Crystal; Space group; System; Theory; Calculated minimum direct energy gap [eV]; expt.
zinc-blende AlP; F-43m; +1.5% shear, axes [110] and [001]; r²SCAN+D3(BJ)-ATM; 3.912; unstrained AlP (F-43m): smallest direct gap = 3.56 eV (300 K)